AgZn2F5 in Cmcm, no. 63 / r2SCAN / F_vib(50 K) 41 meV/atom / F_vib(100 K) 38 meV/atom / F_vib(200 K) 22 meV/atom / F_vib(298 K) -4 meV/atom / F_vib(600 K) -124 meV/atom / F_vib(1000 K) -341 meV/atom
ZnAs2O4 in P42/mbc / r2SCAN / F_vib(50 K) 61 meV/atom / F_vib(100 K) 59 meV/atom / F_vib(200 K) 48 meV/atom / F_vib(298 K) 28 meV/atom / F_vib(600 K) -68 meV/atom / F_vib(1000 K) -251 meV/atom
monazite-type BiPO4 / r2SCAN / F_vib(50 K) 82 meV/atom / F_vib(100 K) 80 meV/atom / F_vib(200 K) 69 meV/atom / F_vib(298 K) 51 meV/atom / F_vib(600 K) -36 meV/atom / F_vib(1000 K) -203 meV/atom
Y2CuGe4O12 in P-1, no. 2 / r2SCAN / F_vib(50 K) 72 meV/atom / F_vib(100 K) 70 meV/atom / F_vib(200 K) 61 meV/atom / F_vib(298 K) 45 meV/atom / F_vib(600 K) -41 meV/atom / F_vib(1000 K) -208 meV/atom
Pd7Cu in Fm-3m, no. 225 / r2SCAN / F_vib(50 K) 26 meV/atom / F_vib(100 K) 22 meV/atom / F_vib(200 K) 1 meV/atom / F_vib(298 K) -31 meV/atom / F_vib(600 K) -173 meV/atom / F_vib(1000 K) -421 meV/atom
Al3AsSe3 in Cm, no. 8 / r2SCAN+rVV10 / F_vib(50 K) 40 meV/atom / F_vib(100 K) 37 meV/atom / F_vib(200 K) 20 meV/atom / F_vib(600 K) -129 meV/atom / F_vib(1000 K) -349 meV/atom
CeFeGe3 in I4mm / r2SCAN / F_vib(50 K) 29 meV/atom / F_vib(100 K) 25 meV/atom / F_vib(200 K) 5 meV/atom / F_vib(298 K) -27 meV/atom / F_vib(600 K) -166 meV/atom / F_vib(1000 K) -409 meV/atom
NiPdS4 in C2/c / r2SCAN+rVV10 / F_vib(50 K) 46 meV/atom / F_vib(100 K) 43 meV/atom / F_vib(200 K) 29 meV/atom / F_vib(298 K) 6 meV/atom / F_vib(600 K) -105 meV/atom / F_vib(1000 K) -311 meV/atom
Li2PtGa in F-43m, no. 216 / r2SCAN / F_vib(50 K) 44 meV/atom / F_vib(100 K) 41 meV/atom / F_vib(200 K) 25 meV/atom / F_vib(298 K) 0.0 meV/atom / F_vib(600 K) -117 meV/atom / F_vib(1000 K) -331 meV/atom
BaSr2Si3O9 in P-1 / r2SCAN / F_vib(50 K) 80 meV/atom / F_vib(100 K) 78 meV/atom / F_vib(200 K) 68 meV/atom / F_vib(298 K) 51 meV/atom / F_vib(600 K) -34 meV/atom / F_vib(1000 K) -199 meV/atom
Cd4ZnSe5 in R3m, no. 160 / r2SCAN+rVV10 / F_vib(50 K) 22 meV/atom / F_vib(100 K) 15 meV/atom / F_vib(200 K) -12 meV/atom / F_vib(298 K) -51 meV/atom / F_vib(600 K) -213 meV/atom / F_vib(1000 K) -488 meV/atom
Ca2Rh5B4 in Fmmm, no. 69 / r2SCAN / F_vib(50 K) 53 meV/atom / F_vib(100 K) 51 meV/atom / F_vib(200 K) 40 meV/atom / F_vib(298 K) 19 meV/atom / F_vib(600 K) -82 meV/atom / F_vib(1000 K) -272 meV/atom